Computed values

[LDA+U+SOC] GdHgAsO in P4/nmm, #129 (remark: another spin order may be lower): net moment = 6.95 μB/formula unit
[r²SCAN+U] PdTi2O6 in P42/mnm, #136: total spin moment = 0.00 μB/formula unit
[PBE+U] NiSO4 in Cmcm, #63 (remark: in its own antiferromagnetic order): net moment = 0.00 μB/formula unit
[r²SCAN0] Ca3CdO4 in Cmmm: total magnetic moment per formula unit = 0.00 μB
[HSE06] Cu3Ga3Se4S2 in C2, #5: total moment μ_tot = 0.00 μB per formula unit
[HSE12s] PuOsB4 in Cmmm, #65 (remark: not the ground state): net moment = 4.99 μB/formula unit
[r²SCAN+D4] POF3 in P-3m1: net moment per formula unit = 0.00 μB
[PBE+U] Gd15GaAl4 in R3, #146 (remark: another spin order may be lower): total spin moment = 118.98 μB/formula unit
[r2SCAN] Al2RhO5 in Cmcm, #63: total magnetic moment per formula unit = 0.00 μB
[r2SCAN] YAlSe2Cl2 in P2/c, #13: total spin moment per formula unit = 0.00 μB
[r²SCAN+U] CaCrF5 in Immm, #71: total spin moment = 0.00 μB per formula unit
[r2SCAN] Hf3Ti5C4 in R3m, #160: magnetic moment = 0.00 μB per formula unit
[r2SCAN] Mg2PbN in Cmcm, #63: net magnetic moment = 0.00 μB per formula unit
[r2SCAN] K2SrNi4Ge4 in I4/mmm, #139: magnetic moment = 0.00 μB per formula unit
[r2SCAN] Y5Pd2Te2 in Cmcm, #63 (remark: the magnetic order is undecided): magnetic moment per formula unit = 1.02 μB
[PBE] Fe7Pd in Cmmm, #65 (remark: another spin order may be lower): net magnetic moment = 17.18 μB/formula unit
[r2SCAN] Mg3NpZr2N6 in C2/m, #12: net moment m per formula unit = 0.00 μ_B
[r²SCAN+rVV10] YScIn in P63/mmc (remark: the magnetic order is undecided): magnetic moment = 0.00 μB per formula unit
[PBE] BaCo8P4 in I4/m, #87: magnetic moment per formula unit = 0.00 μB
[HSE06+D3] ThP2S6 in P42/m, #84: magnetic moment = 0.00 μB/formula unit
[PBE] CaVPt in Pbcm: total magnetic moment = 0.00 μB per formula unit
[r²SCAN+rVV10] NaLiB3O in I4/mmm, #139: net magnetic moment = 0.00 μB/formula unit
[PBE] HgPtF6 in R-3, #148: total magnetic moment = 0.00 μB per formula unit
[HSE06] K2RhGaH6 in Fm-3m, #225: magnetic moment per formula unit = 0.00 μB